Task: estimate the r²SCAN+rVV10 result for CsEuSiS$_{4}$ (P2$_{1}$2$_{1}$2$_{1}$, orthorhombic).
Answer: F$_{vib}$(50 K) 38 meV atom⁻¹, F$_{vib}$(100 K) 33 meV atom⁻¹, F$_{vib}$(200 K) 13 meV atom⁻¹, F$_{vib}$(298 K) -18 meV atom⁻¹, F$_{vib}$(600 K) -151 meV atom⁻¹ and F$_{vib}$(1000 K) -386 meV atom⁻¹

Task: estimate the r²SCAN result for Ag$_{3}$Zn$_{7}$ (C2/m, monoclinic) (remark: metallic, and in good metals electrons carry most of the heat).
Answer: bulk-to-shear modulus ratio 3.61, v$_{l}$ 4.00 km/s, transverse speed of sound 1.80 km/s, Debye sound velocity v$_{D}$ 2.03 km/s, Debye temperature 245 K and minimum lattice thermal conductivity κ$_{min}$ 0.70 W/(m·K)

Task: estimate the r²SCAN result for the (011) surface of SrLaZn10 (Pmmm) (ending in SrLaZn2 over 2 Zn and, on the other side, ending in 2 Zn over 4 Zn).
Answer: γ$_{avg}$ 1.01 J m-2 and mean tensile surface stress τ (in-plane average) 1.2 N/m

Q: What does r²SCAN give for LuAgSi (P-62m) (remark: metallic, and in good metals electrons carry most of the heat)?
A: The electronic heat conductivity λ$_{e}$ at 300 K by the Wiedemann–Franz–Lorenz law is 11 W/(m·K), the bulk-to-shear modulus ratio is 1.56, the v$_{l}$ is 4.56 km/s, the transverse speed of sound is 2.68 km/s, the Debye sound velocity v$_{D}$ is 2.97 km/s, the Debye temperature is 332 K and the minimum lattice thermal conductivity κ$_{min}$ is 0.78 W/(m·K).

Task: estimate the r²SCAN result for Au$_{4}$PdSn$_{3}$ (Pmm2, orthorhombic).
Answer: frequency of the lowest Γ-point optical mode (negative values denote imaginary frequencies) 27.53 1/cm

Q: What does r²SCAN give for CmCr$_{2}$B$_{6}$ (Immm, orthorhombic)?
A: The absorption cross section per unit volume of a small sphere in water from 400 to 700 nm is 15 μm²/μm³ and the absorption cross section per unit volume of a small sphere in water from 700 to 1350 nm is 5.8 μm²/μm³.

Task: estimate the PBEsol+U+D4 result for CaCu$_{2}$SiSe$_{4}$ (I-42m, tetragonal) (constrained to the CaCu$_{2}$SiS$_{4}$ lattice).
Answer: frequency of the lowest Γ-point optical mode (negative values denote imaginary frequencies) -67.10 1/cm

Q: What does r²SCAN+rVV10 with HSE06 band edges give for Ir(001) on CaZrO$_{3}$(001) (orthorhombic perovskite structure)?
A: The Schottky barrier to the conduction band is 2.51 eV.

Q: What does r²SCAN+U give for the (001) facet of SrCrP$_{2}$O$_{7}$ (P2$_{1}$/c, monoclinic) (top layer O, then Sr)?
A: The energy of the lowest unoccupied surface state below the CBM is 0.27 eV and the direction-averaged surface stress (tensile positive) is -0.2 N/m.

Task: estimate the r²SCAN result for LaMg$_{4}$Zn (P-62m, hexagonal).
Answer: unscreened Drude ħω_p 3.00 eV, minimum principal-axis bare plasma energy ħω_p,min 2.08 eV, lowest bulk plasmon energy 11.16 eV, localised surface plasmon Q factor (−ε$_{1}$/ε$_{2}$) for 633 nm light 0.63, solar absorptance at zero transmittance 32 % and daylight transmittance of a 10 nm film 23 %

Q: What does r²SCAN+rVV10 give for Y$_{6}$SnTe$_{2}$Se$_{3}$ (C2/m, monoclinic)?
A: The avg. Im ε$_{inter}$ for λ from 800 to 2500 nm is 16.

Q: What does r²SCAN+rVV10 give for CsAlThTe$_{4}$ (P2$_{1}$/m, monoclinic)?
A: The n(Cs 5p) per atom summed over filled states is 6.0, the occupied Cs 5p band center relative to the valence band maximum is -8.69 eV, the n(Al 3p) per atom summed over filled states is 1.9, the n(Th 6d) per atom summed over filled states is 2.3, the n(Th 5f) per atom summed over filled states is 0.6 and the occupied Th 5f band center relative to the valence band maximum is -1.45 eV.

Task: estimate the r²SCAN+U result for Ba2CoWO6 (Fm-3m).
Answer: CBM effective mass 2.40 m_e

Task: estimate the strained cells' stresses (r²SCAN) result for Cd5OS4 (I-4m2).
Answer: longitudinal elastic modulus (AMSET input) 89 GPa

Task: estimate the PET-MAD-S 1.6 (machine-learned potential) result for Cd$_{3}$ZnS$_{2}$Te$_{2}$ (P3m1, trigonal).
Answer: VRH shear modulus G 16.77 GPa, E$_{Hill}$ 45.20 GPa, C$_{11}$ 73.55 GPa, C$_{12}$ 37.39 GPa, C$_{13}$ 33.80 GPa and C$_{33}$ 87.82 GPa

Q: What does r²SCAN give for Ni3P (Pnma)?
A: The Drude plasma frequency is 3.33 eV, the root-mean-square Fermi velocity is 2.80 ×10⁵ m/s, the resistivity–mean free path product (ρλ) is 13.8 ×10⁻¹⁶ Ω m², the lowest free-carrier plasma energy is 2.48 eV, the ω$_{p}$,max is 4.31 eV and the ρλ along the most favorable axis is 8.10 ×10⁻¹⁶ Ω m².

Task: estimate the r²SCAN result for Y$_{5}$Ru$_{3}$Ga$_{2}$ (I2$_{1}$3, cubic).
Answer: compression modulus 89 GPa

Task: estimate the r²SCAN result for ZrNi2Si2 on SiGe(001).
Answer: interface energy 1.24 J m-2

Q: What does r²SCAN give for Si$_{2}$BP (P-4m2, tetragonal)?
A: The shear modulus μ is 104 GPa and the Young's modulus E is 244 GPa.

Q: What does PBEsol give for SrYAl4 (I-4m2)?
A: The frequency of the lowest Γ-point optical mode (negative values denote imaginary frequencies) is 101.2 1/cm.

Task: estimate the r²SCAN+rVV10 result for W$_{2}$MoSe$_{4}$S$_{2}$ (P3m1, trigonal).
Answer: hole effective mass m$_{h}$* in the (001) plane 0.88 m_e and c-axis hole effective mass 3.2 m_e

Q: What does r²SCAN+U give for SnV2(P2O7)2 (P1)?
A: The average volume per atom is 12.5 A^3/atom.

Task: estimate the HSEsol result for the (100) facet of La$_{3}$GaSi (P2$_{1}$/m, monoclinic) (13.7-Å-thick slab).
Answer: calculated electronic band gap 0.00 eV

Task: estimate the Boltzmann equation in PET-MAD, on a structure that the potential relaxed and DFT didn't result for La$_{4}$Se$_{3}$O$_{7}$ (P-1, triclinic) (temperature: 300).
Answer: ratio of coherences' conductivity κ$_{C}$ to total lattice thermal conductivity at 300 K (Boltzmann equation, machine-learned force field) 33.71 %, MLIP-BTE ratio of four-phonon to total scattering for heat-conducting modes at T = 300 K 13.4 %, phonon mean free path at which the normalized cumulative κ$_{L}$ reaches 0.5 (BTE with an MLFF, T = 300 K) 6.0 nm, MLIP lattice thermal conductivity in the a direction at 300 K from the phonon BTE 1.51 W/(m·K), bb component of the lattice thermal conductivity tensor at 300 K (BTE with MLIP force constants) 1.69 W/(m·K) and lattice thermal conductivity along the c axis at 300 K (BTE, MLIP) 0.72 W/(m·K)

Task: estimate the HSE06 result for the N vacancy (V$_{\mathrm{N}}$) in C$_{17}$H$_{16}$N$_{2}$ (P-1, triclinic) (lattice site 2i, frac. coords [0.17, 0.87, 0.19]).
Answer: (1+/0) donor level above the valence band 0.36 eV, (1+/0) donor level below the conduction band 3.22 eV, (0/1-) acceptor level above the valence band 3.14 eV and (0/1-) acceptor level below the conduction band 0.44 eV

Task: estimate the r²SCAN result for Pt$_{3}$GeBi$_{2}$ (Cmcm, orthorhombic).
Answer: imaginary part of the dielectric constant due to interband transitions at 3 eV 11 and imaginary part of the dielectric constant due to interband transitions at 5 eV 9.0

Task: estimate the SOGGA result for zincblende NiN (constrained to the MnN lattice).
Answer: magnetization M 0.00 μB per atom

Task: estimate the r²SCAN result for Zr$_{3}$NbO (Pm-3m, cubic).
Answer: imaginary part of the dielectric constant due to interband transitions at 3 eV 13 and imaginary part of the dielectric constant due to interband transitions at 5 eV 9.4

Q: What does HSE06 give for Cr replacing Sc (Cr$_{\mathrm{Sc}}$) in 2H-ScCuO$_{2}$ (P6$_{3}$/mmc, hexagonal) (with 12.5% chromium)?
A: The calculated largest eigenvalue gap in the neighborhood of the Fermi level is 3.518 eV, the calculated energy separation between the highest filled and lowest empty states is 3.518 eV, the total spin moment per cell is 3 Bohr magnetons and the largest local spin magnetic moment μ$_{spin}$ is 2.668 Bohr magnetons.
As measured, undoped ScCuO2 (phase not stated) has an optical gap of 3.3 eV.

Q: What does r²SCAN+rVV10 give for CsK2PbCl5 (Immm)?
A: The m$_{h}$* (∥ a) is 0.24 m_e and the b-axis hole effective mass is 2.5 m_e.

Task: estimate the r²SCAN result for NiZnGa$_{4}$ (I4/mcm, tetragonal).
Answer: n(Ni 3d) per atom summed over filled states 8.9, E$_{F}$-referenced center of mass of the occupied Ni 3d partial DOS -2.33 eV, n(Zn 3d) per atom summed over filled states 9.9, E$_{F}$-referenced center of mass of the occupied Zn 3d partial DOS -7.82 eV, n(Ga 4s) per atom summed over filled states 1.2 and E$_{F}$-referenced center of mass of the occupied Ga 4s partial DOS -6.15 eV

Task: estimate the r²SCAN+rVV10 result for C$_{14}$H$_{13}$IN$_{2}$O$_{3}$ (P-1, triclinic).
Answer: average volume per atom 10.1 A^3/atom